When monoclinic bismuth aluminum selenide BiAlSe (P2_1/m, no. 11) is calculated with hybrid DFT (HSE06), the computed energy band gap of an isolated layer is 1.59 eV.

We ran hybrid DFT (HSE06) on monoclinic As2O3 (P2_1/c, no. 14) and found that its computed energy band gap of an isolated layer is 5.58 eV.